Simulation summary

r2SCAN predicts that B7P2As3Sb2 [R3m] (+2.4% biaxial strain in the (11-20) plane) has a mean biaxial stress (tension positive) of 7.572 GPa. r2SCAN predicts that Ag3As11 [Cm, no. 8] (+2% biaxial strain in the (001) plane, other dimensions held) (remark: doubtful: a label or description may not fit the structure that was computed) has a mean biaxial stress (tension positive) of 1.683 GPa.